{"formula": "YGeBi", "sg": "Cmcm, orthorhombic", "xc": "r²SCAN+rVV10", "formation energy relative to the convex hull [meV/atom]": 82, "cohesive energy (E_coh) [eV atom⁻¹]": 4.33, "N(E_F) [per eV per atom]": 0.31, "unenhanced Sommerfeld coefficient γ [mJ/(mol K²)]": 2.19, "density [g/cc]": 8.11, "energy of formation including the spin-orbit interaction [eV atom⁻¹]": -0.667}
{"formula": "ordered MgZr1.5Ti0.5C", "sg": "P3m1, trigonal", "xc": "r²SCAN", "formation energy relative to the convex hull [meV/atom]": 59, "cohesive energy (E_coh) [eV atom⁻¹]": 5.56, "N(E_F) [per eV per atom]": 0.69, "unenhanced Sommerfeld coefficient γ [mJ/(mol K²)]": 6.52, "density [g/cc]": 4.49}
{"formula": "Na4HgF7", "sg": "Cm", "xc": "r²SCAN", "formation energy relative to the convex hull [meV/atom]": 98, "cohesive energy (E_coh) [eV atom⁻¹]": 3.24, "N(E_F) [per eV per atom]": 0.55, "unenhanced Sommerfeld coefficient γ [mJ/(mol K²)]": 15.6, "density [g/cc]": 4.32, "energy of formation including the spin-orbit interaction [eV atom⁻¹]": -2.333}
{"formula": "V2Co3Ir3", "sg": "Pmmm", "xc": "r²SCAN", "formation energy relative to the convex hull [meV/atom]": 81, "cohesive energy (E_coh) [eV atom⁻¹]": 5.90, "N(E_F) [per eV per atom]": 0.47, "unenhanced Sommerfeld coefficient γ [mJ/(mol K²)]": 8.80, "density [g/cc]": 14.19, "energy of formation including the spin-orbit interaction [eV atom⁻¹]": -0.288}
{"formula": "barium cobalt phosphide BaCo2P2", "sg": "I4/mmm, tetragonal", "xc": "r²SCAN", "formation energy relative to the convex hull [meV/atom]": 0.0, "cohesive energy (E_coh) [eV atom⁻¹]": 4.51, "N(E_F) [per eV per atom]": 0.48, "unenhanced Sommerfeld coefficient γ [mJ/(mol K²)]": 5.65, "density [g/cc]": 5.90}
{"formula": "vanadium hydride V2H", "sg": "I41/amd, tetragonal", "experiment": "VH0.5 (alloy): Sommerfeld coefficient 4.54 mJ/(mol K²)", "xc": "r²SCAN", "formation energy relative to the convex hull [meV/atom]": 9, "cohesive energy (E_coh) [eV atom⁻¹]": 4.07, "N(E_F) [per eV per atom]": 0.71, "unenhanced Sommerfeld coefficient γ [mJ/(mol K²)]": 5.01, "density [g/cc]": 6.00}
{"formula": "Ti4CoN2", "sg": "Cmcm", "xc": "r²SCAN", "formation energy relative to the convex hull [meV/atom]": 21, "cohesive energy (E_coh) [eV atom⁻¹]": 6.01, "N(E_F) [per eV per atom]": 0.42, "unenhanced Sommerfeld coefficient γ [mJ/(mol K²)]": 6.93, "density [g/cc]": 5.65}
{"formula": "AuSi2As4", "sg": "I-42m, tetragonal", "xc": "r²SCAN", "formation energy relative to the convex hull [meV/atom]": 122, "cohesive energy (E_coh) [eV atom⁻¹]": 3.46, "N(E_F) [per eV per atom]": 0.42, "unenhanced Sommerfeld coefficient γ [mJ/(mol K²)]": 6.86, "density [g/cc]": 6.03, "energy of formation including the spin-orbit interaction [eV atom⁻¹]": 0.001}
{"formula": "Y2Ni4CuP3", "sg": "P-4m2", "xc": "r²SCAN", "formation energy relative to the convex hull [meV/atom]": 45, "cohesive energy (E_coh) [eV atom⁻¹]": 5.04, "N(E_F) [per eV per atom]": 0.46, "unenhanced Sommerfeld coefficient γ [mJ/(mol K²)]": 10.8, "density [g/cc]": 6.70}
{"formula": "intermetallic YRh2Al5", "sg": "Immm, orthorhombic", "xc": "r²SCAN", "formation energy relative to the convex hull [meV/atom]": 138, "cohesive energy (E_coh) [eV atom⁻¹]": 4.91, "N(E_F) [per eV per atom]": 0.45, "unenhanced Sommerfeld coefficient γ [mJ/(mol K²)]": 8.48, "density [g/cc]": 5.12}
{"formula": "La2W2C3", "sg": "P21/c", "xc": "r²SCAN", "formation energy relative to the convex hull [meV/atom]": 0.0, "cohesive energy (E_coh) [eV atom⁻¹]": 6.93, "N(E_F) [per eV per atom]": 0.40, "unenhanced Sommerfeld coefficient γ [mJ/(mol K²)]": 6.51, "density [g/cc]": 9.86, "energy of formation including the spin-orbit interaction [eV atom⁻¹]": -0.251}
{"formula": "intermetallic Ca2Pt3GaAl4", "sg": "P-4m2, tetragonal", "xc": "r²SCAN", "formation energy relative to the convex hull [meV/atom]": 53, "cohesive energy (E_coh) [eV atom⁻¹]": 4.78, "N(E_F) [per eV per atom]": 0.45, "unenhanced Sommerfeld coefficient γ [mJ/(mol K²)]": 10.6, "density [g/cc]": 7.43, "energy of formation including the spin-orbit interaction [eV atom⁻¹]": -0.921}
{"formula": "YRuSn3", "sg": "I4mm", "xc": "r²SCAN", "formation energy relative to the convex hull [meV/atom]": 172, "cohesive energy (E_coh) [eV atom⁻¹]": 4.36, "N(E_F) [per eV per atom]": 0.37, "unenhanced Sommerfeld coefficient γ [mJ/(mol K²)]": 4.35, "density [g/cc]": 7.47, "energy of formation including the spin-orbit interaction [eV atom⁻¹]": -0.318}
{"formula": "Zr4As3P", "sg": "P-3m1", "xc": "r²SCAN", "formation energy relative to the convex hull [meV/atom]": 1, "cohesive energy (E_coh) [eV atom⁻¹]": 5.76, "N(E_F) [per eV per atom]": 0.30, "unenhanced Sommerfeld coefficient γ [mJ/(mol K²)]": 5.60, "density [g/cc]": 6.45}
{"formula": "LaPd4Pt2", "sg": "I4/mmm", "xc": "r²SCAN", "formation energy relative to the convex hull [meV/atom]": 28, "cohesive energy (E_coh) [eV atom⁻¹]": 5.11, "N(E_F) [per eV per atom]": 0.67, "unenhanced Sommerfeld coefficient γ [mJ/(mol K²)]": 11.06, "density [g/cc]": 12.94, "energy of formation including the spin-orbit interaction [eV atom⁻¹]": -0.582}
{"formula": "yttrium scandium platinum phosphide Y2ScPt7P3", "sg": "I-4m2, tetragonal", "xc": "r²SCAN", "formation energy relative to the convex hull [meV/atom]": 0.0, "cohesive energy (E_coh) [eV atom⁻¹]": 6.02, "N(E_F) [per eV per atom]": 0.35, "unenhanced Sommerfeld coefficient γ [mJ/(mol K²)]": 10.8, "density [g/cc]": 12.6, "energy of formation including the spin-orbit interaction [eV atom⁻¹]": -1.206}
{"formula": "intermetallic Sr2Pd3Sn2", "sg": "C2/m, monoclinic", "xc": "r²SCAN", "formation energy relative to the convex hull [meV/atom]": 80, "cohesive energy (E_coh) [eV atom⁻¹]": 3.89, "N(E_F) [per eV per atom]": 0.30, "unenhanced Sommerfeld coefficient γ [mJ/(mol K²)]": 4.90, "density [g/cc]": 7.04, "energy of formation including the spin-orbit interaction [eV atom⁻¹]": -0.688}
{"formula": "NbPd2Pt5", "sg": "I4/mmm", "xc": "r²SCAN", "formation energy relative to the convex hull [meV/atom]": 1, "cohesive energy (E_coh) [eV atom⁻¹]": 5.80, "N(E_F) [per eV per atom]": 0.98, "unenhanced Sommerfeld coefficient γ [mJ/(mol K²)]": 18.40, "density [g/cc]": 17.25, "energy of formation including the spin-orbit interaction [eV atom⁻¹]": -0.409}
{"formula": "intermetallic YMn2Al5", "sg": "I4/mmm, tetragonal", "xc": "r²SCAN", "formation energy relative to the convex hull [meV/atom]": 59, "cohesive energy (E_coh) [eV atom⁻¹]": 3.92, "N(E_F) [per eV per atom]": 0.31, "unenhanced Sommerfeld coefficient γ [mJ/(mol K²)]": 5.92, "density [g/cc]": 4.17}
{"formula": "ordered Sr0.5Ca0.5YTe2", "sg": "P2/m, monoclinic", "xc": "r²SCAN+rVV10", "formation energy relative to the convex hull [meV/atom]": 38, "cohesive energy (E_coh) [eV atom⁻¹]": 4.60, "N(E_F) [per eV per atom]": 0.44, "unenhanced Sommerfeld coefficient γ [mJ/(mol K²)]": 4.16, "density [g/cc]": 5.43, "energy of formation including the spin-orbit interaction [eV atom⁻¹]": -1.734}
{"formula": "intermetallic Ba2Rh2In", "sg": "C2/c, monoclinic", "xc": "r²SCAN", "formation energy relative to the convex hull [meV/atom]": 0.0, "cohesive energy (E_coh) [eV atom⁻¹]": 3.89, "N(E_F) [per eV per atom]": 0.49, "unenhanced Sommerfeld coefficient γ [mJ/(mol K²)]": 5.80, "density [g/cc]": 7.34}
{"formula": "intermetallic Mg8Ir2Pd", "sg": "Immm, orthorhombic", "xc": "r²SCAN", "formation energy relative to the convex hull [meV/atom]": 43, "cohesive energy (E_coh) [eV atom⁻¹]": 3.27, "N(E_F) [per eV per atom]": 0.40, "unenhanced Sommerfeld coefficient γ [mJ/(mol K²)]": 10.2, "density [g/cc]": 5.81, "energy of formation including the spin-orbit interaction [eV atom⁻¹]": -0.343}
{"formula": "intermetallic Pd3Cd2In2", "sg": "R-3m, rhombohedral", "xc": "r²SCAN", "formation energy relative to the convex hull [meV/atom]": 6, "cohesive energy (E_coh) [eV atom⁻¹]": 3.24, "N(E_F) [per eV per atom]": 0.29, "unenhanced Sommerfeld coefficient γ [mJ/(mol K²)]": 4.76, "density [g/cc]": 9.73}
{"formula": "francium lutetium copper sulfide FrLuCuS3", "sg": "Cmcm, orthorhombic", "xc": "r²SCAN+rVV10", "formation energy relative to the convex hull [meV/atom]": 16, "N(E_F) [per eV per atom]": 0.51, "unenhanced Sommerfeld coefficient γ [mJ/(mol K²)]": 7.26, "density [g/cc]": 6.00, "energy of formation including the spin-orbit interaction [eV atom⁻¹]": -1.467}